DFT results

Calculations on tetragonal KNbO3 (uniaxially strained by -1.5% along [001]) with HSE06 hybrid DFT yield a wavenumber of the lowest-lying optical phonon at the Brillouin zone centre (negative if imaginary) of -156.4 cm^-1.
Calculations on MgSe2 [R-3m] (+3.6% biaxial strain in the (0001) plane, other dimensions held) with HSE06 hybrid DFT yield a wavenumber of the lowest-lying optical phonon at the Brillouin zone centre (negative if imaginary) of 92.20 cm^-1.
Calculations on Na2MgSiTe4 [I-42m] with LDA+SOC yield a wavenumber of the lowest-lying optical phonon at the Brillouin zone centre (negative if imaginary) of 55.55 cm^-1.
With DFT (PBEsol), we obtain for LaCo2Sn2B [#123] (lattice parameters set to LaCo2Ga2B values) a wavenumber of the lowest-lying optical phonon at the Brillouin zone centre (negative if imaginary) of 37.50 cm^-1.
Calculations on Pb6S3SeTe2 [#12] (+1.8% shear, axes [010] and [100]) with PET-OMat-S (machine-learned potential) yield a wavenumber of the lowest-lying optical phonon at the Brillouin zone centre (negative if imaginary) of -25.78 cm^-1.
Calculations on HgO [#160] with PET-OMAD-S (machine-learned potential) yield a wavenumber of the lowest-lying optical phonon at the Brillouin zone centre (negative if imaginary) of 23.81 cm^-1.
Calculations on Zr6Cr3Ir2Pt [#65] with SevenNet-0 (machine-learned potential) yield a wavenumber of the lowest-lying optical phonon at the Brillouin zone centre (negative if imaginary) of 43.17 cm^-1.
Calculations on Au2In2TeSe3 [C2] with DFT (PBEsol) yield a wavenumber of the lowest-lying optical phonon at the Brillouin zone centre (negative if imaginary) of 22.24 cm^-1.